DFT results

r2SCAN+rVV10 gives a Pnnm InS(100)/C2/m Zn₂V₂O₇(021) junction a work of separation of 0.51 J/m², a shortest distance across of 2.12 Å and an interface dipole of 0.25 eV. r2SCAN+rVV10 gives InClF₂ (P4₂/mnm, no. 136) a depth of the self-trapped hole's level of 2.47 eV, a hole self-trapping energy of 0.85 eV and a hole hopping barrier of 0.145 eV. DFT (r2SCAN) gives the hafnium indium nitride Hf₆In₂N (P3̄m1, no. 164) a nearest neighbours (Hf–N) of 2.24 Å and a nearest neighbours (Hf–In) of 3.14 Å. hybrid DFT (HSE06) predicts that NiAg₄ intermetallic (I4/m, no. 87) has a calculated band gap of 0.0 eV. hybrid DFT (HSE06) predicts that Cr at the Hf position (Cr_Hf) in hafnium zirconium oxide HfZr₃O₈ (I4̄2m, no. 121) has a zero phonon line (electron capture at charge 0) of 3.50 eV, a relaxation energy (electron capture at charge 0) of 2.03 eV, a mean phonon energy (electron capture at charge 0) of 61 meV, a lower bound on the Huang Rhys factor (electron capture at charge 0) of 33.4, a classical barrier to nonradiative capture (electron capture at charge 0) of 0.27 eV and an emission peak if radiative (electron capture at charge 0) of 1.47 eV. r2SCAN+rVV10 with dielectric-dependent hybrid r2SCAN band edges predicts that a F4̄3m CuI(110)/F4̄3m CdS(110) junction (remark: not checked against measurements) has a valence offset (film less substrate) of 1.33 eV and a conduction offset (film less substrate) of 1.66 eV. DFT (r2SCAN) gives H at an interstitial site (Hᵢ) in IrPtCu₂Be₄ intermetallic (I4/mmm, no. 139) (remark: in a cell of 16 atoms) a binding energy of one added H atom of -1.03 eV and a volume that one added H atom takes up of 2.8 Å³. DFT (r2SCAN) predicts that CsTlGe₂F₆ (C2/c, no. 15) has an energy above hull of 78 meV/atom, a cohesive energy of 3.97 eV/atom, a density of 4.68 g/cm³ and a formation energy with spin-orbit coupling of -2.366 eV/atom. DFT (r2SCAN) predicts that the strontium cobalt copper germanide SrCoCuGe₂ (I4̄m2, no. 119) has a log moment slope with log volume of 0.78 and a hydrostatic bulk modulus of 76.5 GPa. r2SCAN+rVV10 gives BaCuSb₂Te₄ (Cmcm, no. 63) a quadrupole coupling size (Cu) of 14.6 MHz, a highest NQR line (Cu) of 7.32 MHz, a field gradient Vzz (Sb) of 8.79 ×10²¹ V/m², a field gradient's asymmetry (Sb) of 0.52, a quadrupole coupling size (Sb) of 115 MHz and a highest NQR line (Sb) of 33.1 MHz. DFT (r2SCAN) gives P at an interstitial site (Pᵢ) in titanium nitride Ti₆N (P3̄1m, no. 162) a binding energy of one added P atom of 1.36 eV, a volume that one added P atom takes up of 17.9 Å³ and a change of the cell's net moment with one P atom added of 0.00 μB. DFT (r2SCAN) gives a (0 0 1) slab of Ba₃PdCd₃ intermetallic (Imm2, no. 44) a surface energy of 0.3 J/m2.